According to HISS, CaLaAg4 (Imm2) has a unit-cell volume of 296.1 Å³ and a number of formula units Z of 2.
According to PET-OMat-S (machine-learned potential), Si2GeSn (P3m1) has a cell volume of 99.65 Å³ and a number of atoms in the cell of 4.
According to DFT (PBEsol), BaMgAuSi2 (F222) (remark: doubtful: it relaxed to a cell whose proportions differ from the given one's by over 8%) has a unit cell volume of 428.8 Å³ and a number of atoms in the cell of 20.
At the r2SCAN meta-GGA level, MgInAsSe (#160) shows a volume of the unit cell (hexagonal axes) of 331.3 Å³ and a number of formula units Z of 3.
According to DFT (PBEsol), rock salt calcium monotelluride has a unit cell volume (8 atoms) of 249.1 Å³.
At the MS-PBEl level, TiCu3 (#225) shows a volume of the conventional unit cell (Z = 4) of 202.3 Å³.
According to r2SCAN meta-GGA, Li3O (#129) has a unit cell volume of 888.8 Å³, a number of atoms in the cell of 80 and a volume per atom of 11.11 Å³.
According to r2SCAN+rVV10, Y2Al3Si2 (#12) has a unit cell volume of 264.9 Å³ and a number of formula units Z of 2.
According to PET-OMAD-S (machine-learned potential), HfNb2C2 (#12) has a volume of the conventional unit cell (10 atoms) of 135.6 Å³.
At the r2SCAN+D3(BJ) level, Pt3TeSe5 (#146) shows a cell volume V (hexagonal axes) of 581.8 Å³, a number of atoms in the cell of 27 and a volume per atom of 21.55 Å³.
According to r2SCAN meta-GGA, calcium carbonate (#15) has a volume of the unit cell of 496.0 Å³ and a number of formula units Z of 8.
According to EAM (force field), metallic silver (#166) has a volume of the conventional unit cell (hexagonal axes, 9 atoms) of 154.6 Å³.
According to rVV10, Ta2Te (#129) has a unit-cell volume (6 atoms) of 134.6 Å³.
According to DFT (PBEsol), Sr2ZrTiO6 (#87) has a conventional cell volume of 254.7 Å³ and a number of formula units Z of 2.
According to SevenNet-l3i5 (machine-learned potential), SnSiO4 (C2/m) has a conventional cell volume of 491.2 Å³, a number of atoms in the cell of 48 and a volume per atom of 10.23 Å³.
At the r2SCAN+D3(BJ) level, BiSb3Te6 (Pm) shows a unit-cell volume of 336.9 Å³, a number of formula units Z of 1 and a volume per atom of 33.69 Å³.
At the GFN1-xTB (tight binding) level, W2MoS3Se3 (#8) shows a unit cell volume (Z = 2) of 323.6 Å³.
According to r2SCAN meta-GGA, Ca3Mo2O7 (Cmc21) has a cell volume V (48 atoms) of 603.8 Å³ and a volume per atom of 12.58 Å³.
According to r2SCAN meta-GGA, Be2ThN2 (P-3m1) has a unit-cell volume (5 atoms) of 51.25 Å³ and a volume per atom of 10.25 Å³.
According to PBE+U, EuPt2S2Se (P41212) has a unit-cell volume (24 atoms) of 649.7 Å³.
At the DFT (PBEsol) level, Mo6RuAlC4 (#187) shows a unit cell volume (Z = 1) of 143.9 Å³.
At the EAM (force field) level, Ta3W (#71) shows a volume of the conventional unit cell (Z = 2) of 139.1 Å³ and a volume per atom of 17.39 Å³.
At the PET-OMAD-S (machine-learned potential) level, ordered Cs0.5K0.5Br (#123) shows a unit cell volume (4 atoms) of 167.0 Å³.
At the DFT (PBEsol) level, ordered Ga0.5Al0.5Sb (#166) shows a volume of the unit cell (hexagonal axes, 12 atoms) of 278.8 Å³.